Simulation summary

## wurtzite AlN (space group P63mc), Mg on Al's site next to a vacancy of Al
r2SCAN results
remark: Mg_Al–v_Al can rearrange into a lower defect
metastable (0/+) level relative to the valence band maximum: -0.09 eV

## m-ZrO₂, defect pair of a N atom occupying an O lattice site and a N atom occupying an O lattice site
HSE06 results
metastable (0/+) level relative to the valence band maximum: 2.92 eV
metastable (0/+) level's depth below the conduction band minimum: 2.29 eV
metastable (−/0) level relative to the valence band maximum: 3.25 eV
metastable (−/0) level's depth below the conduction band minimum: 1.96 eV
metastable (2−/−) level relative to the valence band maximum: 1.82 eV
metastable (2−/−) level's depth below the conduction band minimum: 3.39 eV

## cubic Y2O3 (space group Ia-3), Si on Y's site next to interstitial H
HSE06 results
remark: Si_Y–H_i(-2) has rearranged away from the named sites
metastable (2−/−) level relative to the valence band maximum: 4.53 eV
metastable (2−/−) level's depth below the conduction band minimum: 1.13 eV

## quartz (SiO₂) (space group P3₂21), defect pair of a Hf atom occupying a Si lattice site and an As atom occupying a Si lattice site
HSE06 results
metastable (0/+) level relative to the valence band maximum: 4.32 eV
metastable (0/+) level's depth below the conduction band minimum: 3.46 eV

## rutile SnO2 (space group P42/mnm), vacancy of Sn next to interstitial H
r2SCAN results
remark: v_Sn–H_i can rearrange into a lower defect
metastable (2−/−) level relative to the valence band maximum: 0.88 eV

## Si2N2O (space group Cmc21), B on Si's site next to F on O's site
r2SCAN results
metastable (−/0) level relative to the valence band maximum: 5.59 eV

## zinc-blende BN, defect pair of H at an interstitial site and H at an interstitial site
r2SCAN results
metastable (+/2+) level relative to the valence band maximum: 2.33 eV
metastable (0/+) level relative to the valence band maximum: 0.42 eV

## InP, defect pair of an In vacancy and a N atom occupying a P lattice site
HSE06 results
remark: N_P–v_In(+1) can rearrange into a lower defect; the host may rearrange around N_P–v_In(+1); N_P–v_In can rearrange into a lower defect
metastable (+/2+) level relative to the valence band maximum: 0.21 eV
metastable (+/2+) level's depth below the conduction band minimum: 1.14 eV

## ZnO, defect pair of a S atom occupying an O lattice site and a Na atom occupying a Zn lattice site
r2SCAN results
remark: Na_Zn–S_O(+5) can rearrange into a lower defect; the host may rearrange around Na_Zn–S_O(+5); Na_Zn–S_O(+5) may not be converged
metastable (4+/5+) level relative to the valence band maximum: -0.09 eV